First-principles data

alpha-cristobalite GeO<sub>2</sub>
functional: PBEsol
remark: doubtful
conventional cell volume: 178.2 Å³
number of formula units Z: 4

InGaAl2S4Se2 in Cm, monoclinic
functional: MACE-MPA-0+D3(BJ) (machine-learned potential)
unit-cell volume: 439.1 Å³
number of formula units Z: 2

InGa<sub>2</sub>N<sub>3</sub> in P6<sub>3</sub>mc
functional: r2SCAN
conventional cell volume: 152.8 Å³
number of atoms in the cell: 12

NiV<sub>2</sub>O<sub>6</sub> in Cmmm
functional: SevenNet-0 (machine-learned potential)
unit cell volume (Z = 4): 371.2 Å³

Rb<sub>2</sub>BaPu<sub>2</sub>O<sub>7</sub> in I4/mmm
functional: r2SCAN
volume of the unit cell (24 atoms): 427.4 Å³

marcasite-type OsSb<sub>2</sub>
functional: r²SCAN+rVV10
unit cell volume: 129.1 Å³
number of formula units Z: 2

KPbCuBr<sub>5</sub> in C2/c
functional: r²SCAN+U+rVV10
volume of the conventional unit cell (32 atoms): 1091 Å³

Ba<sub>3</sub>Y<sub>2</sub>Cu<sub>2</sub>PtO<sub>10</sub> in C2/m
functional: HSE06
conventional cell volume: 515.5 Å³
number of formula units Z: 2